Simulation summary

- ZnAuPdSc (F-43m): WC conventional cell volume 260.0 Å³, number of formula units Z 4, volume per atom 16.25 Å³
- SrMgIn3 (F222): MS0 conventional cell volume (Z = 4) 555.1 Å³
- SnPtY (P-62m): DFT (r2SCAN) conventional cell volume 194.8 Å³, number of atoms in the cell 9
- SnBiO<sub>2</sub>Br (Cmcm): r²SCAN+rVV10 conventional cell volume (20 atoms) 383.4 Å³, volume per atom 19.17 Å³
- InCl<sub>3</sub> (Cmcm): DFT (r2SCAN) conventional cell volume 1425 Å³, number of formula units Z 12, volume per atom 29.69 Å³
- ScBS<sub>3</sub> (C2/m): PET-OMAD-S (machine-learned potential) conventional cell volume (Z = 4) 318.7 Å³
- CuZr (Pm-3m): EAM (force field) conventional cell volume 32.47 Å³, number of atoms in the cell 2, volume per atom 16.23 Å³
- NiTiSi<sub>2</sub> (P4/mmm): DFT (PBEsol) conventional cell volume 49.93 Å³, number of atoms in the cell 4
- Pt<sub>8</sub>Zr (I4/mmm): DFT (PBEsol) conventional cell volume (18 atoms) 277.8 Å³
- Ti<sub>2</sub>ZrHfSe<sub>2</sub>Te<sub>6</sub> (Pm): rev-vdW-DF2 conventional cell volume (12 atoms) 324.0 Å³
- Pd7B4 (C2/c): DFT (r2SCAN) conventional cell volume 540.3 Å³, number of formula units Z 4
- Ag4PdSn (C2): PET-MAD-S 1.6 (machine-learned potential) conventional cell volume (Z = 2) 212.5 Å³
- Ni<sub>3</sub>Pd (Pmmm): SevenNet-0 (machine-learned potential) conventional cell volume (Z = 1) 48.21 Å³, volume per atom 12.05 Å³
- CsCl-type RhSm: DFT (r2SCAN) conventional cell volume 42.04 Å³, number of atoms in the cell 2
- AlInPd<sub>2</sub> (P4/mmm): DFT (PBEsol) conventional cell volume 62.46 Å³, number of formula units Z 1
- Kr (Im-3m): PET-OMAD-S+D3(BJ) (machine-learned potential) conventional cell volume 181.9 Å³, number of atoms in the cell 2